Simulation summary

Q: What does DFT (PBEsol) give for half-Heusler MgNiSb?
A: The cell volume (Z = 4) is 217.4 Å³ and the volume per atom is 18.11 Å³.

Task: estimate the DFT (PBEsol) result for SnGe₂SiO₈ (Cmmm).
Answer: cell volume 231.9 Å³ and number of formula units Z 2

Q: What does r2SCAN meta-GGA give for wurtzite-stannite Cu₂MnSiS₄?
A: The cell volume is 294.4 Å³, the number of atoms in the cell is 16 and the volume per atom is 18.40 Å³.

Task: estimate the WC result for Cs2SnI6 (Fm-3m).
Answer: cell volume 1473 Å³ and number of atoms in the cell 36

Task: estimate the DFT (PBEsol) result for BaFI (F4̄3m).
Answer: cell volume (Z = 4) 425.4 Å³ and volume per atom 35.45 Å³

Task: estimate the HSE06 hybrid DFT result for Cd2Al3GaS8 (C2).
Answer: cell volume 640.8 Å³, number of formula units Z 2 and volume per atom 22.88 Å³

Q: What does r2SCAN meta-GGA give for CrTi₂HfN₄ (R3m)?
A: The cell volume (hexagonal axes, Z = 3) is 238.1 Å³.

Task: estimate the DFT-LDA result for TiW (Cmmm).
Answer: cell volume (4 atoms) 61.11 Å³

Q: What does r2SCAN+rVV10 give for Zn₃SiSb₂Te₂ (P4̄m2)?
A: The cell volume is 221.0 Å³ and the number of formula units Z is 1.

Q: What does PET-OMat-S (machine-learned potential) give for Zr₃Sn (Cmcm)?
A: The cell volume is 357.7 Å³ and the number of formula units Z is 4.

Q: What does MS-B86bl give for ordered HgSn₀.₅Ge₀.₅As₂ (I4̄)?
A: The cell volume (16 atoms) is 435.3 Å³.

Q: What does DFT (PBEsol) give for ZrMnPt₂ (I4̄m2)?
A: The cell volume (8 atoms) is 126.2 Å³.

Task: estimate the r2SCAN+SOC result for Ru₂Rh (I4/mmm).
Answer: cell volume 81.62 Å³ and number of atoms in the cell 6

Task: estimate the DFT (PBEsol) result for C14 SrMg2 (P63/mmc).
Answer: cell volume (Z = 4) 365.3 Å³

Task: estimate the PET-OMat-S (machine-learned potential) result for CoPt₂Ni (R3m).
Answer: cell volume (hexagonal axes, Z = 3) 162.7 Å³

Q: What does SCAN give for Sc₂PtPd (Fm3̄m)?
A: The cell volume (16 atoms) is 279.1 Å³ and the volume per atom is 17.44 Å³.